First-principles data

Crystal	Symmetry	Case	Functional	Result
ZnIrLa	Pnma, orthorhombic	-	DFT (PBEsol)	DOS within ~0.4 eV of EF 0.523 states/eV per atom; shear modulus (VRH average) 32.80 GPa; E_VRH 89.35 GPa; νH 0.362; speed of sound (longitudinal, polycrystalline) 3.719 km s⁻¹; S-wave velocity of the polycrystalline material 1.730 km s⁻¹
UPtGa	P-62m	-	PBEsol+SOC	DOS within ~0.4 eV of EF 1.688 states/eV per atom; highest spin magnetic moment among all atomic sites 1.583 μB; maximum absolute site-resolved orbital moment m_orb 1.943 μB
Ti4STe7	P3m1, trigonal	on the lattice of Mo4STe7	hybrid DFT (HSE06)	DOS within ~0.4 eV of EF 0.259 states/eV per atom
Nb5B2P	Fmmm, orthorhombic	Bi substituting for P (Bi(P)), 1 in 4	HSE12	DOS within ~0.4 eV of EF 0.197 states/eV per atom
ZnPdSr	Pnma, orthorhombic	-	DFT (LDA)	DOS within ~0.4 eV of EF 0.406 states/eV per atom
PtCaSi	P2_13, cubic	-	DFT (r2SCAN)	DOS within ~0.4 eV of EF 0.274 states/eV per atom
TiZrSe4	P2/m, monoclinic	Ca substituting for Ti (Ca(Ti)), 1 in 4	hybrid DFT (HSE06)	DOS within ~0.4 eV of EF 0.273 states/eV per atom
W16PbTa15	I4mm, tetragonal	-	DFT (r2SCAN)	DOS within ~0.4 eV of EF 0.669 states/eV per atom